Calculated properties

Crystal & Space group & Functional & Remark & Result \\
\hline
Ag$_4$InBi & R3 & PET-OMat-S (machine-learned potential) & - & volume of the unit cell (hexagonal axes) 387.7 Å³; number of formula units Z 3 \\
ramsdellite MnO2 & Pnma & PET-OMat-S (machine-learned potential) & not the ground state & volume of the unit cell 126.8 Å³; number of formula units Z 4 \\
Pt & Fm$\bar{3}$m & DFT (r2SCAN) & - & volume of the unit cell (4 atoms) 61.17 Å³ \\
AlInSi2Te6 & P312 & DFT (LDA) & - & volume of the unit cell 284.6 Å³; number of formula units Z 1 \\
Mg$_2$BeHg$_3$Te$_6$ & P3m1 & DFT-PBEsol & - & volume of the unit cell (12 atoms) 385.0 Å³ \\
Al$_4$PAs$_3$ & I$\bar{4}$2m & PET-OMAD-S (machine-learned potential) & - & volume of the unit cell (16 atoms) 355.9 Å³ \\
K2SCl4Br2 & I4/m & r2SCAN-L & - & volume of the unit cell 484.1 Å³; number of atoms in the cell 18; volume per atom 26.90 Å³ \\
TiCoCu$_2$ & P4mm & MACE-MPA-0 (machine-learned potential) & - & volume of the unit cell 50.71 Å³; number of atoms in the cell 4 \\
Li$_6$ZnO$_4$ & P4$_2$/nmc & DFT (r2SCAN) & - & volume of the unit cell (22 atoms) 195.6 Å³ \\
Ti$_2$MoB$_2$ & P4/mbm & DFT (LDA) & - & volume of the unit cell 109.4 Å³; number of formula units Z 2 \\
SrAgCdF$_6$ & C2 & DFT (r2SCAN) & - & volume of the unit cell (18 atoms) 299.7 Å³; volume per atom 16.65 Å³ \\
cubic SrTiO$_3$ & Pm$\bar{3}$m & DFT (LDA) & - & volume of the unit cell (5 atoms) 57.41 Å³ \\
In3Ga2P2As3 & Cm & DFT (r2SCAN) & - & volume of the unit cell 502.0 Å³; number of formula units Z 2 \\
Nb$_3$MoAl$_2$B$_2$ & P3m1 & hybrid DFT (HSE06) & - & volume of the unit cell 117.4 Å³; number of formula units Z 1 \\
Li$_5$Sc$_3$ & Cmmm & hybrid DFT (HSE06) & - & volume of the unit cell (Z = 2) 342.7 Å³ \\
Ga7N2P3As2 & Cm & SevenNet-0 (machine-learned potential) & - & volume of the unit cell (Z = 2) 528.8 Å³; volume per atom 18.89 Å³ \\